Ba2WMoO8 (I-4) by r2SCAN meta-GGA => u_rms,∥c(O, 298 K) 0.123 Å, u_rms,⊥c(O, 298 K) 0.122 Å
ordered MgTe0.25Se0.75 (R3m) by r2SCAN+rVV10 => u_rms,∥c(Mg, 298 K) 0.129 Å, u_rms,⊥c(Mg, 298 K) 0.130 Å, u_rms,∥c(Te, 298 K) 0.126 Å, u_rms,⊥c(Te, 298 K) 0.129 Å, u_rms,∥c(Se, 298 K) 0.119 Å, u_rms,⊥c(Se, 298 K) 0.117 Å
Ti2VO6 (Pnnm) by r2SCAN+U => rms displacement u_rms of O along [100] at T = 298 K 0.076 Å, u_rms(O) along b at 298 K 0.068 Å, u_rms,∥c(O, 298 K) 0.074 Å
Mn2FeNbO6 (R3) by r2SCAN+U => u_rms,∥c(O, 298 K) 0.086 Å, u_rms,⊥c(O, 298 K) 0.077 Å
TlEuMo2O8 (P4/nnc) by r2SCAN meta-GGA => u_rms,∥c(O, 298 K) 0.113 Å, u_rms,⊥c(O, 298 K) 0.116 Å
AlPO4·2H2O (P21/c) by r2SCAN meta-GGA => rms displacement u_rms of P along [100] at T = 298 K 0.061 Å, u_rms(P) along b at 298 K 0.063 Å, u_rms,∥c(P, 298 K) 0.067 Å, rms displacement u_rms of O along [100] at T = 298 K 0.091 Å, u_rms(O) along b at 298 K 0.092 Å, u_rms,∥c(O, 298 K) 0.114 Å
HfZr2Ni4Bi2Sb2 (I-42m) by r2SCAN meta-GGA => u_rms,∥c(Hf, 298 K) 0.067 Å, u_rms,⊥c(Hf, 298 K) 0.064 Å, u_rms,∥c(Zr, 298 K) 0.065 Å, u_rms,⊥c(Zr, 298 K) 0.066 Å, u_rms,∥c(Ni, 298 K) 0.074 Å, u_rms,⊥c(Ni, 298 K) 0.073 Å
Ag2VO2(AsO4) (P-1) by r2SCAN meta-GGA => rms displacement u_rms of As along [100] at T = 298 K 0.073 Å, u_rms(As) along b at 298 K 0.103 Å, u_rms,∥c(As, 298 K) 0.090 Å, rms displacement u_rms of O along [100] at T = 298 K 0.109 Å, u_rms(O) along b at 298 K 0.127 Å, u_rms,∥c(O, 298 K) 0.121 Å